Simulation summary

## AgZnScF6 (P-31c)
DFT (r2SCAN) results
lattice vibrational entropy at 50 K: 32.4 J/(mol K)
lattice vibrational entropy at 100 K: 87.3 J/(mol K)
lattice vibrational entropy at 200 K: 183.6 J/(mol K)
lattice vibrational entropy at 298 K: 256.5 J/(mol K)
lattice vibrational entropy at 600 K: 402.3 J/(mol K)
lattice vibrational entropy at 1000 K: 513.9 J/(mol K)

## G-phase V6Ni16Si7
DFT (r2SCAN) results
lattice vibrational entropy at 50 K: 29 J/(mol K)
lattice vibrational entropy at 100 K: 168 J/(mol K)
lattice vibrational entropy at 200 K: 481 J/(mol K)
lattice vibrational entropy at 298 K: 722 J/(mol K)
lattice vibrational entropy at 600 K: 1195 J/(mol K)
lattice vibrational entropy at 1000 K: 1557 J/(mol K)

## monoclinic Ga2Te3 (Cc, monoclinic)
r2SCAN+rVV10 results
lattice vibrational entropy at 50 K: 38.5 J/(mol K)
lattice vibrational entropy at 100 K: 90.5 J/(mol K)
lattice vibrational entropy at 200 K: 163.5 J/(mol K)
lattice vibrational entropy at 298 K: 210.5 J/(mol K)
lattice vibrational entropy at 600 K: 296.0 J/(mol K)
lattice vibrational entropy at 1000 K: 359.0 J/(mol K)
experiment: Ga2Te3 (cubic, F-43m): standard entropy = 213.4 J/(mol K) (298 K)

## trigonal BaPdWO6 (P312, trigonal)
DFT (r2SCAN) results
lattice vibrational entropy at 50 K: 23.4 J/(mol K)
lattice vibrational entropy at 100 K: 63.0 J/(mol K)
lattice vibrational entropy at 200 K: 135.9 J/(mol K)
lattice vibrational entropy at 298 K: 198.0 J/(mol K)
lattice vibrational entropy at 600 K: 332.1 J/(mol K)
lattice vibrational entropy at 1000 K: 441.0 J/(mol K)

## X2-Y2SiO5 (C2/c, monoclinic)
DFT (r2SCAN) results
lattice vibrational entropy at 50 K: 8.0 J/(mol K)
lattice vibrational entropy at 100 K: 33.6 J/(mol K)
lattice vibrational entropy at 200 K: 92.8 J/(mol K)
lattice vibrational entropy at 298 K: 144.0 J/(mol K)
lattice vibrational entropy at 600 K: 259.2 J/(mol K)
lattice vibrational entropy at 1000 K: 354.4 J/(mol K)

## monoclinic K2Co3V2O8(OH)2 (C2/m, monoclinic)
r2SCAN+U results
lattice vibrational entropy at 50 K: 23 J/(mol K)
lattice vibrational entropy at 100 K: 93 J/(mol K)
lattice vibrational entropy at 200 K: 243 J/(mol K)
lattice vibrational entropy at 298 K: 367 J/(mol K)
lattice vibrational entropy at 600 K: 635 J/(mol K)
lattice vibrational entropy at 1000 K: 855 J/(mol K)

## triclinic ReTe2Cl12 (P-1, triclinic)
r2SCAN+rVV10 results
lattice vibrational entropy at 50 K: 94 J/(mol K)
lattice vibrational entropy at 100 K: 224 J/(mol K)
lattice vibrational entropy at 200 K: 422 J/(mol K)
lattice vibrational entropy at 298 K: 556 J/(mol K)
lattice vibrational entropy at 600 K: 808 J/(mol K)
lattice vibrational entropy at 1000 K: 996 J/(mol K)

## rhombohedral Ba2NCl (R-3m, rhombohedral)
r2SCAN+rVV10 results
lattice vibrational entropy at 50 K: 24.0 J/(mol K)
lattice vibrational entropy at 100 K: 64.8 J/(mol K)
lattice vibrational entropy at 200 K: 122.4 J/(mol K)
lattice vibrational entropy at 298 K: 159.6 J/(mol K)
lattice vibrational entropy at 600 K: 227.6 J/(mol K)
lattice vibrational entropy at 1000 K: 278.0 J/(mol K)

## monoclinic NiSO4·H2O (C2/c, monoclinic)
r2SCAN+U results
lattice vibrational entropy at 50 K: 7.2 J/(mol K)
lattice vibrational entropy at 100 K: 28.8 J/(mol K)
lattice vibrational entropy at 200 K: 78.3 J/(mol K)
lattice vibrational entropy at 298 K: 122.4 J/(mol K)
lattice vibrational entropy at 600 K: 226.8 J/(mol K)
lattice vibrational entropy at 1000 K: 321.3 J/(mol K)

## D03 FeCo3
DFT (r2SCAN) results
lattice vibrational entropy at 50 K: 4.0 J/(mol K)
lattice vibrational entropy at 100 K: 24.4 J/(mol K)
lattice vibrational entropy at 200 K: 71.2 J/(mol K)
lattice vibrational entropy at 298 K: 106.0 J/(mol K)
lattice vibrational entropy at 600 K: 172.4 J/(mol K)
lattice vibrational entropy at 1000 K: 222.4 J/(mol K)

## Sr3Al2N4 (Pnna)
DFT (r2SCAN) results
lattice vibrational entropy at 50 K: 16.2 J/(mol K)
lattice vibrational entropy at 100 K: 55.8 J/(mol K)
lattice vibrational entropy at 200 K: 131.4 J/(mol K)
lattice vibrational entropy at 298 K: 194.4 J/(mol K)
lattice vibrational entropy at 600 K: 330.3 J/(mol K)
lattice vibrational entropy at 1000 K: 440.1 J/(mol K)

## Li2In2SiS6 (Cc)
DFT (r2SCAN) results
lattice vibrational entropy at 50 K: 36 J/(mol K)
lattice vibrational entropy at 100 K: 102 J/(mol K)
lattice vibrational entropy at 200 K: 221 J/(mol K)
lattice vibrational entropy at 298 K: 311 J/(mol K)
lattice vibrational entropy at 600 K: 490 J/(mol K)
lattice vibrational entropy at 1000 K: 626 J/(mol K)

## rhombohedral NaSmS2 (R-3m, rhombohedral)
DFT (r2SCAN) results
lattice vibrational entropy at 50 K: 12.4 J/(mol K)
lattice vibrational entropy at 100 K: 42.0 J/(mol K)
lattice vibrational entropy at 200 K: 94.4 J/(mol K)
lattice vibrational entropy at 298 K: 130.4 J/(mol K)
lattice vibrational entropy at 600 K: 197.6 J/(mol K)
lattice vibrational entropy at 1000 K: 248.4 J/(mol K)

## orthorhombic Ba3Al2As4 (Pnma, orthorhombic)
r2SCAN+rVV10 results
lattice vibrational entropy at 50 K: 52.2 J/(mol K)
lattice vibrational entropy at 100 K: 137.7 J/(mol K)
lattice vibrational entropy at 200 K: 261.9 J/(mol K)
lattice vibrational entropy at 298 K: 344.7 J/(mol K)
lattice vibrational entropy at 600 K: 496.8 J/(mol K)
lattice vibrational entropy at 1000 K: 610.2 J/(mol K)

## alpha-V3S
DFT (r2SCAN) results
lattice vibrational entropy at 50 K: 3.2 J/(mol K)
lattice vibrational entropy at 100 K: 19.2 J/(mol K)
lattice vibrational entropy at 200 K: 59.2 J/(mol K)
lattice vibrational entropy at 298 K: 91.6 J/(mol K)
lattice vibrational entropy at 600 K: 156.0 J/(mol K)
lattice vibrational entropy at 1000 K: 206.0 J/(mol K)

## trigonal MgZrCl6 (P-31c, trigonal)
r2SCAN+rVV10 results
lattice vibrational entropy at 50 K: 33.6 J/(mol K)
lattice vibrational entropy at 100 K: 93.6 J/(mol K)
lattice vibrational entropy at 200 K: 193.6 J/(mol K)
lattice vibrational entropy at 298 K: 264.0 J/(mol K)
lattice vibrational entropy at 600 K: 397.6 J/(mol K)
lattice vibrational entropy at 1000 K: 497.6 J/(mol K)